Simulation summary

When RbNaSe in P4/nmm, No. 129 is calculated with GAM, the volume of the conventional unit cell (Z = 2) is 198.2 Å³ and the volume per atom is 33.03 Å³.

We ran r2SCAN+rVV10 on CsVOCl₄ in C2, No. 5 and found that its volume of the conventional unit cell is 365.7 Å³, its number of atoms in the cell is 14 and its volume per atom is 26.12 Å³.

When Sc₄Zn₃Al in R3̄m, No. 166 is calculated with DFT (r2SCAN), the unit cell volume (hexagonal axes, 24 atoms) is 449.0 Å³.

When Sr₂HfZrO₆ in P4/mbm, No. 127 is calculated with DFT-PBEsol, the volume of the unit cell (20 atoms) is 271.8 Å³.

When AsS₂ in R3̄m, No. 166 is calculated with rVV10, the conventional cell volume (hexagonal axes, Z = 6) is 378.3 Å³.

We ran CHGNet 0.3.0 (machine-learned potential) on TlI in F-43m and found that its volume of the unit cell is 474.5 Å³, its number of formula units Z is 4 and its volume per atom is 59.31 Å³.

When La₃Rh₂InGa₂ in Amm2, No. 38 is calculated with HSEsol, the cell volume V (Z = 2) is 374.4 Å³.

When Fr₃KSe₂ in P4̄m2, No. 115 is calculated with r2SCAN+rVV10, the cell volume V is 289.6 Å³ and the number of atoms in the cell is 6.

We ran DFT (r2SCAN) on InAlSb₂ in P3m1, No. 156 and found that its unit-cell volume is 386.8 Å³, its number of formula units Z is 3 and its volume per atom is 32.23 Å³.

When Cd₂Zr₃O₈ in C2/m, No. 12 is calculated with DFT (r2SCAN), the unit cell volume (26 atoms) is 368.9 Å³.

We ran DFT-PBEsol on LaTaP2Cl2 in R-3m and found that its cell volume V (hexagonal axes) is 397.6 Å³ and its number of formula units Z is 3.

When VWIrPt in Pmmm is calculated with DFT (r2SCAN), the conventional cell volume (Z = 1) is 57.68 Å³.

When Ti₂WSe₆ in C2/m, No. 12 is calculated with rev-vdW-DF2, the unit cell volume is 387.6 Å³ and the number of atoms in the cell is 18.

We ran DFT (r2SCAN) on OsB in P6̄m2, No. 187 and found that its unit-cell volume is 20.62 Å³ and its number of formula units Z is 1.

When Ni₅Nb₃O₁₂ in R3, No. 146 is calculated with r2SCAN+U, the unit cell volume (hexagonal axes) is 641.4 Å³ and the number of formula units Z is 3.

We ran PET-OMat-S (machine-learned potential) on CoNi₂CuSn₄ in P3m1, No. 156 and found that its unit cell volume is 142.3 Å³ and its number of atoms in the cell is 8.

When Li₂CdIn in F4̄3m, No. 216 is calculated with DFT-PBEsol, the cell volume V (16 atoms) is 295.4 Å³.

We ran HSE06+D3 on Lu₂MgSe₄ in R3̄m, No. 166 and found that its unit cell volume (hexagonal axes) is 500.0 Å³, its number of formula units Z is 3 and its volume per atom is 23.81 Å³.

We ran MACE-MPA-0 (machine-learned potential) on ordered In₀.₄Ga₀.₆As in R3m, No. 160 and found that its volume of the unit cell (hexagonal axes, 30 atoms) is 785.1 Å³.

We ran PET-OMAD-S (machine-learned potential) on Pb₇Ge₉ in P3m1, No. 156 and found that its unit cell volume is 487.3 Å³ and its number of atoms in the cell is 16.

We ran hybrid DFT (HSE06) on ZnBeSiTe4 in I-4 and found that its conventional cell volume (14 atoms) is 397.6 Å³.

When Fr₂NaCaF₆ in Fm3̄m, No. 225 is calculated with DFT (r2SCAN), the volume of the conventional unit cell (40 atoms) is 747.6 Å³.

We ran DFT (LDA) on YU₃Bi₄ in Pm3̄m, No. 221 and found that its cell volume V (8 atoms) is 236.1 Å³ and its volume per atom is 29.52 Å³.

We ran DFT-PBE on Mn₅Al₂B₂C in R3̄m, No. 166 and found that its unit cell volume (hexagonal axes) is 323.4 Å³ and its number of formula units Z is 3.

We ran DFT-PBE on LiCuInS₃ in Imm2, No. 44 and found that its unit cell volume is 231.1 Å³, its number of atoms in the cell is 12 and its volume per atom is 19.25 Å³.

When Ag₂PdO₂ in Immm, No. 71 is calculated with hybrid DFT (HSE06), the cell volume V is 139.7 Å³ and the number of formula units Z is 2.

When LuAG (Lu₃Al₅O₁₂) is calculated with DFT (r2SCAN), the unit cell volume is 1685 Å³ and the number of atoms in the cell is 160.

When MgPd5Cu4 in P4/mmm is calculated with DFT (r2SCAN), the unit cell volume is 136.4 Å³ and the number of formula units Z is 1.

When Ti₃MoFe₄ in Im3̄m, No. 229 is calculated with DFT (r2SCAN), the unit cell volume is 217.0 Å³, the number of atoms in the cell is 16 and the volume per atom is 13.56 Å³.

We ran DFT (r2SCAN) on Li2Rh3B2 in Pbam and found that its unit cell volume (14 atoms) is 153.9 Å³.

We ran DFT (r2SCAN) on La₂Ga₂Te₃Se in Pm, No. 6 and found that its volume of the conventional unit cell is 227.5 Å³ and its number of formula units Z is 1.

We ran DFT (r2SCAN) on La₂Rh₂Al in Immm, No. 71 and found that its cell volume V is 223.0 Å³ and its number of formula units Z is 2.